Calculated properties

formula; system; method; remark; result
amorphous La2O3; interstitial Ag, mean over sites; HSE06 hybrid DFT; "this method missed its lab check; a learned potential made the glass; often inside a band"; "vertical level above valence band (charge +2 to +3) -0.14 eV; vertical level below conduction band (charge +2 to +3) 4.90 eV"
amorphous O66.67Hf33.33; holes trapped by the film itself, mean of the individual site values; HSE06 hybrid DFT; "this method missed its lab check; a learned potential made the glass; only 2 of 6 sites gave a value"; "vertical level above valence band (charge +2 to +1) 5.44 eV; vertical level below conduction band (charge +2 to +1) 0.29 eV"
amorphous O66.67Ti33.33; Cr substituting for Ti, mean of the individual site values; HSE06 hybrid DFT; "this method missed its lab check; a learned potential made the glass; only 3 of 6 sites gave a value"; "vertical level above valence band (charge -2 to -1) 2.50 eV; vertical level below conduction band (charge -2 to -1) 1.72 eV"
amorphous Ge2As3Se5; holes trapped by the film itself, mean over sites; HSE06 hybrid DFT; "this method missed its lab check; a learned potential made the glass; often inside a band"; "vertical level above valence band (charge +1 to +2) -0.18 eV; vertical level below conduction band (charge +1 to +2) 1.85 eV"